Computed values

RbTlBr3 (C2) by r2SCAN+rVV10 -> mass density 5.37 g/cm3, atomisation energy per atom 2.70 eV/atom
LaMgSn (I4/mmm, #139) by r2SCAN -> mass density 5.38 g/cm3, decomposition energy (negative if stable) -39 meV per atom, atomisation energy per atom 3.67 eV/atom, DOS at the Fermi level 0.54 per eV per atom
NiBeP (Pnma) by PBE -> mass density 4.72 g/cm3, decomposition energy (negative if stable) 78 meV per atom, atomisation energy per atom 4.34 eV/atom, DOS at the Fermi level 0.44 per eV per atom
CaCu5-type YCu5 by r2SCAN -> mass density 7.71 g/cm3, DOS at the Fermi level 0.46 per eV per atom
anti-Ruddlesden–Popper Ca4As2O by r2SCAN -> mass density 3.42 g/cm3, decomposition energy (negative if stable) -51 meV per atom, atomisation energy per atom 4.37 eV/atom
Y2Ir3Si5 (Cmc2_1, #36) by r2SCAN -> mass density 9.04 g/cm3, decomposition energy (negative if stable) 154 meV per atom, atomisation energy per atom 6.19 eV/atom, DOS at the Fermi level 0.33 per eV per atom
LaAu2Tl (Fm-3m, #225) by PBE -> mass density 12.43 g/cm3, decomposition energy (negative if stable) 7 meV per atom, atomisation energy per atom 3.69 eV/atom, DOS at the Fermi level 0.56 per eV per atom
Li5OI3 (P4/mmm) by PBE -> mass density 3.81 g/cm3, atomisation energy per atom 3.08 eV/atom
RbNb3O2N4 (Immm) by r2SCAN+rVV10 -> mass density 4.95 g/cm3, decomposition energy (negative if stable) 36 meV per atom, atomisation energy per atom 6.23 eV/atom
EuAlO2F (P4/mmm) by r2SCAN -> mass density 6.98 g/cm3, decomposition energy (negative if stable) 144 meV per atom, atomisation energy per atom 5.85 eV/atom
SbPS4 (C2, #5) by r2SCAN+D4 -> mass density 3.21 g/cm3, decomposition energy (negative if stable) 69 meV per atom
Rb3LaF6 (P4_2/mcm, #132) by r2SCAN -> mass density 4.13 g/cm3, decomposition energy (negative if stable) 55 meV per atom, atomisation energy per atom 4.64 eV/atom
K2S3O10 (C2, #5) by r2SCAN -> mass density 2.37 g/cm3, atomisation energy per atom 4.20 eV/atom
K3PdH5 (P4/mbm, #127) by r2SCAN -> mass density 2.43 g/cm3, decomposition energy (negative if stable) 0 meV per atom, atomisation energy per atom 2.38 eV/atom
Li2RhPb (R-3m, #166) by r2SCAN -> mass density 8.14 g/cm3, decomposition energy (negative if stable) -13 meV per atom, atomisation energy per atom 3.20 eV/atom, DOS at the Fermi level 0.36 per eV per atom
LiRu2B2 (P4/mbm, #127) by PBEsol -> mass density 8.10 g/cm3, DOS at the Fermi level 0.44 per eV per atom